| Crystal | Space group | Method | Result |
|---|---|---|---|
| Pd5Pt | P4/mmm | PET-OMAD-S (machine-learned potential) | unit cell volume (6 atoms) 87.57 Å³ |
| orthorhombic Rb$_{5}$K$_{7}$Se$_{6}$ (rubidium potassium selenide) | Amm2 | r2SCAN+rVV10 | unit cell volume 1281 Å³; number of formula units Z 2 |